Formula; Space group; Functional; Result
potassium scandium plutonium chloride (KScPuCl6); P-31c, no. 163; r2SCAN+U; "K-site V_zz -0.182 ×10²¹ V/m²; asymmetry parameter η of the K EFG tensor 0.13; K quadrupolar coupling magnitude 0.265 MHz; highest zero-field quadrupole resonance frequency of the K nuclei 0.133 MHz; Sc-site V_zz -0.81 ×10²¹ V/m²; asymmetry parameter η of the Sc EFG tensor 0.33"
silver zinc aluminum telluride (AgZn2AlTe4); I-42m, no. 121; r2SCAN+rVV10; "Al-site V_zz -0.39 ×10²¹ V/m²; asymmetry parameter η of the Al EFG tensor 0.00; Al quadrupolar coupling magnitude 1.37 MHz; highest zero-field quadrupole resonance frequency of the Al nuclei 0.412 MHz; Te-site V_zz -15.6 ×10²¹ V/m²; asymmetry parameter η of the Te EFG tensor 0.60"
lutetium silver sulfide (LuAgS2); I41/amd, no. 141; r2SCAN meta-GGA; "S-site V_zz 3.93 ×10²¹ V/m²; asymmetry parameter η of the S EFG tensor 0.15; S quadrupolar coupling magnitude 6.59 MHz; highest zero-field quadrupole resonance frequency of the S nuclei 3.31 MHz"
Mg-In-Bi compound Mg7InBi6; R3, no. 146; r2SCAN+rVV10; "In-site V_zz 1.46 ×10²¹ V/m²; asymmetry parameter η of the In EFG tensor 0.00; In quadrupolar coupling magnitude 27.2 MHz; highest zero-field quadrupole resonance frequency of the In nuclei 4.53 MHz"
Mg-Ir compound MgIr8; I4/mmm, no. 139; r2SCAN meta-GGA; "Mg-site V_zz 0.34 ×10²¹ V/m²; asymmetry parameter η of the Mg EFG tensor 0.00; Mg quadrupolar coupling magnitude 1.64 MHz; highest zero-field quadrupole resonance frequency of the Mg nuclei 0.492 MHz"
Ba3OSeS; P21/m, no. 11; r2SCAN+rVV10; "O-site V_zz -1.20 ×10²¹ V/m²; asymmetry parameter η of the O EFG tensor 0.37; O quadrupolar coupling magnitude 0.746 MHz; highest zero-field quadrupole resonance frequency of the O nuclei 0.218 MHz; Se-site V_zz 6.42 ×10²¹ V/m²; asymmetry parameter η of the Se EFG tensor 0.12"
MgZnO2; R-3m; r2SCAN meta-GGA; "Mg-site V_zz 0.75 ×10²¹ V/m²; asymmetry parameter η of the Mg EFG tensor 0.00; Mg quadrupolar coupling magnitude 3.63 MHz; highest zero-field quadrupole resonance frequency of the Mg nuclei 1.09 MHz; Zn-site V_zz -23.1 ×10²¹ V/m²; asymmetry parameter η of the Zn EFG tensor 0.00"
Ti-Ta-Mo compound TiTaMo4; Cmmm, no. 65; r2SCAN meta-GGA; "Ti-site V_zz 0.57 ×10²¹ V/m²; asymmetry parameter η of the Ti EFG tensor 0.53; Ti quadrupolar coupling magnitude 3.38 MHz; highest zero-field quadrupole resonance frequency of the Ti nuclei 0.704 MHz"
Mn-Ni-Rh-Pt compound MnNiRhPt; Pmmm, no. 47; r2SCAN meta-GGA; "Mn-site V_zz 1.41 ×10²¹ V/m²; Mn quadrupolar coupling magnitude 11.3 MHz; highest zero-field quadrupole resonance frequency of the Mn nuclei 3.38 MHz; Ni-site V_zz -1.31 ×10²¹ V/m²; asymmetry parameter η of the Ni EFG tensor 0.65"
Rb2PuBr2Cl4; C2/m; r2SCAN+U; "Rb-site V_zz 0.54 ×10²¹ V/m²; asymmetry parameter η of the Rb EFG tensor 0.04; Rb quadrupolar coupling magnitude 1.73 MHz; highest zero-field quadrupole resonance frequency of the Rb nuclei 0.867 MHz; Br-site V_zz 9.84 ×10²¹ V/m²; asymmetry parameter η of the Br EFG tensor 0.01"
AgIrCl2F4; C2/m, no. 12; r2SCAN meta-GGA; "Cl-site V_zz 18.5 ×10²¹ V/m²; asymmetry parameter η of the Cl EFG tensor 0.47; Cl quadrupolar coupling magnitude 36.6 MHz; highest zero-field quadrupole resonance frequency of the Cl nuclei 19.0 MHz"
Sr-Pd-Ag compound SrPd3Ag9; C2/m, no. 12; r2SCAN meta-GGA; "Sr-site V_zz 1.28 ×10²¹ V/m²; asymmetry parameter η of the Sr EFG tensor 0.81; Sr quadrupolar coupling magnitude 9.45 MHz; highest zero-field quadrupole resonance frequency of the Sr nuclei 1.49 MHz"